Calculated properties

We ran r2SCAN meta-GGA on hexagonal La4MnOSe6 (P6_3mc) (T = 300 K) and found that its frequency at which the normalised accumulated lattice thermal conductivity for 100 nm crystallites reaches 50% is 38 1/cm and its frequency at which the normalised accumulated lattice thermal conductivity for 100 nm crystallites reaches 90% is 146 1/cm.
When the (112) surface plane of monoclinic Sc3Ni7Si4 (C2/m) is calculated with r2SCAN meta-GGA (remark: on (112), with the saddle 0.15 eV below the gas), the r2SCAN E_act for surface dissociation of H2 (gas-phase initial state) is 0 eV.
We ran DFT (PBEsol) on monoclinic strontium triarsenide (SrAs3) (C2/m) and found that its atomic volume is 24.9 Å^3/atom.
We ran SCAN+rVV10 on the (100) surface plane of tetragonal BaCuPS4 (I-4) (16.9 Å slab) (remark: doubtful: it includes the strain energy of another functional's geometry) and found that its surface formation energy is 0.25 J/m².
We ran HSE06 hybrid DFT on BaPdP (P63/mmc) and found that its B0 is 72 GPa.
We ran r²SCAN+U and HSE06 on triclinic Mg2MnSbO6 (P1) and found that its ωLO,max is 771 1/cm.
When monoclinic NaAlH3BP2O10 (C2/c) is calculated with r2SCAN meta-GGA, the Vzz(P) is 3.21 ×10²¹ V/m² and the asymmetry parameter of the electric field gradient at P is 0.51.
When trigonal Be3Mg5S6Se2 (P3m1) is calculated with r2SCAN meta-GGA, the reciprocal of the direction-averaged inverse hole effective mass is 0.634 m_e.
We ran r²SCAN+U on orthorhombic Mn3VO6 (Cmc2_1) and found that its theoretical direct band gap is 1.82 eV.
When (O2)RhF6 (P-1) is calculated with r²SCAN+rVV10, the bulk modulus under hydrostatic loading is 15.0 GPa.
When trigonal Zr4In2BN (P-3m1) is calculated with DFT (PBEsol), the lowest optical-branch frequency at the BZ center (negative for an imaginary mode) is 60.88 1/cm, the phonon-induced electrical resistivity parallel to the basal plane at 300 K is 25.44 μΩ·cm, the c-axis ρe-ph at 300 K is 75.31 μΩ·cm, the EPC constant λ is 0.301 and the conduction-electron mean free path at 300 K is 6.530 nm.
When hexagonal Ba2AuGe3 (P-6m2) is calculated with r2SCAN meta-GGA, the R(450 nm) is 37 %, the R(550 nm) is 50 %, the R(633 nm) is 53 % and the R(650 nm) is 52 %.